Sc2ZnSnN4 in Pm, neutral Sn vacancy, 32-atom cell; HSE06; calculated highest occupied to lowest unoccupied eigenvalue gap: 0.771 eV; maximum atom-resolved spin moment: 0.700 Bohr magnetons
Th3P4 in I-43d, Si substituting for P, 1 in 16; HSE06; calculated highest occupied to lowest unoccupied eigenvalue gap: 0.000 eV
triclinic Cd4Hg2S3Te3 in P1; r2SCAN; calculated highest occupied to lowest unoccupied eigenvalue gap: 0.176 eV
Hf2S3Te, neutral Te-on-S antisite (site 3 of 3) in a sheet, 36-atom cell; BEEF-vdW; calculated highest occupied to lowest unoccupied eigenvalue gap: 0.080 eV
Hf3ZrS4Se4 in P2/m, Bi substituting for Se (next to 3 Hf), 1 in 8; LDA; calculated highest occupied to lowest unoccupied eigenvalue gap: 0.000 eV
orthorhombic In4PAsSb2 in Amm2; r2SCAN; calculated highest occupied to lowest unoccupied eigenvalue gap: 0.000 eV
monoclinic Ta2RuSi2 in C2/m, substitutional Ag impurity at the Ru site, substituted fraction x = 1/6; HSE06; calculated highest occupied to lowest unoccupied eigenvalue gap: 0.000 eV
rhombohedral Ga6Ge5 in R-3c, neutral Ga interstitial, 44-atom simulation cell; HSE06; calculated highest occupied to lowest unoccupied eigenvalue gap: 0.000 eV
trigonal Cd5ZnSe2Te4 in P3m1; LDA; calculated highest occupied to lowest unoccupied eigenvalue gap: 0.075 eV